Simulation summary

formula & symmetry & functional & result \\
\hline
Ti & Fm-3m & GGA-PBE & volume of the conventional unit cell (4 atoms) 69.63 Å³ \\
Bi3 In5 & I4/mcm & r²SCAN & conventional cell volume 924.5 Å³; number of formula units Z 4 \\
Ga1 Ni1 Se2 & P-4m2 & PET-OMat-S (machine-learned potential) & cell volume (Z = 1) 86.83 Å³ \\
Na1 O5 Ta2 & Cmmm & r²SCAN & unit-cell volume (Z = 2) 194.5 Å³ \\
Mo1 Nb1 W2 & Pmmm & RPBE & cell volume 66.70 Å³; number of formula units Z 1 \\
LiBaF3 & Pm-3m & r²SCAN & volume of the conventional unit cell 62.80 Å³; number of formula units Z 1 \\
Ir2 Pt1 & P-3m1 & PET-OMAD-S (machine-learned potential) & unit cell volume 43.06 Å³; number of formula units Z 1 \\
Au1 S2 Sc4 & Cmcm & r²SCAN & conventional cell volume (28 atoms) 552.4 Å³ \\
In3 Sn1 Te4 Zr4 & Pmmm & r²SCAN & unit cell volume (Z = 1) 291.1 Å³ \\
Ag3Mn(IO3)6 & P-1 & r²SCAN & conventional cell volume 416.1 Å³; number of formula units Z 1 \\
Be1 Cs1 F3 & P212121 & GGA-PBEsol & volume of the unit cell 369.9 Å³; number of atoms in the cell 20; volume per atom 18.49 Å³ \\
As2 Fr9 Sb1 & Immm & GGA-PBEsol & unit cell volume (Z = 2) 1108 Å³; volume per atom 46.16 Å³ \\